{"formula": "monoclinic ZrO2", "sg": "P21/c", "case": "Si on Zr's site next to Sr on Zr's site", "xc": "HSE06", "remark": "a level of Si_Zr–Sr_Zr may be missing", "binding energy (positive if they attract) (Si_Zr(0) + Sr_Zr(-2) → Si_Zr–Sr_Zr(-2)) [eV]": 0.88}
{"formula": "baddeleyite-type hafnium dioxide", "case": "S–Sr complex (S_O–Sr_Hf)", "xc": "r²SCAN", "binding energy (positive if they attract) (S_O(+4) + Sr_Hf(-2) → S_O–Sr_Hf(+2)) [eV]": 2.89, "binding energy (positive if they attract) (S_O(+2) + Sr_Hf(-2) → S_O–Sr_Hf(0)) [eV]": 1.68, "binding energy (positive if they attract) (S_O(0) + Sr_Hf(-2) → S_O–Sr_Hf(-2)) [eV]": 0.49}